Calculated properties

| Crystal | Symmetry | Method | Result |
|---|---|---|---|
| Y2CdS4 thiospinel | - | r²SCAN | unit cell volume 1424 Å³; number of formula units Z 8 |
| Sr3LaAgMn2O9 | P3 | r2SCAN+U | unit cell volume 635.5 Å³; number of atoms in the cell 48 |
| SnSi2Ge3 | I-4m2 | SevenNet-0 (machine-learned potential) | unit cell volume (12 atoms) 289.2 Å³; volume per atom 24.10 Å³ |
| Ca3SeC3 | P-6m2 | vdW-DF3-opt2 | unit cell volume 130.5 Å³; number of formula units Z 1 |
| TlAuSe | Pmma | r²SCAN | unit cell volume 171.5 Å³; number of formula units Z 2 |
| IrCu | Pm-3m | PBEsol | unit cell volume (Z = 1) 25.35 Å³; volume per atom 12.68 Å³ |
| TiWAl6 | P4/mmm | PBEsol | unit cell volume 120.7 Å³; number of formula units Z 1 |
| HfCo3B | Pm-3m | AM05 | unit cell volume (Z = 1) 54.94 Å³; volume per atom 10.99 Å³ |
| CdHg4S4Se | R3m | r²SCAN | unit cell volume (hexagonal axes) 797.7 Å³; number of formula units Z 3; volume per atom 26.59 Å³ |
| BrCl | Cmcm | r2SCAN+D3(BJ) | unit cell volume 229.3 Å³; number of atoms in the cell 8 |
| Al3V3P8 | P-6 | PBEsol | unit cell volume 272.6 Å³; number of atoms in the cell 14; volume per atom 19.47 Å³ |
| ScInN2 | P4/mmm | r²SCAN | unit cell volume 48.19 Å³; number of formula units Z 1 |
| NaInTeSe | I212121 | HSEsol | unit cell volume 529.1 Å³; number of formula units Z 4 |
| ordered WS1.5Se0.5 | Cm | GFN1-xTB (tight binding) | unit cell volume (24 atoms) 415.2 Å³ |
| LiUCl6 | C2 | r2SCAN+rVV10 | unit cell volume (Z = 2) 417.1 Å³ |
| NaRh3B | P6/mmm | PET-OMAD-S (machine-learned potential) | unit cell volume (10 atoms) 136.2 Å³; volume per atom 13.62 Å³ |